Hf2SnO6 (Pbcn, no. 60) | derived from HSE06, and from the study of self-trapping (r²SCAN, with the carrier's self-interaction removed), with any spin-orbit correction | calculated band gap (including any spin-orbit correction) minus the self-trapped electron level depth: 3.53 eV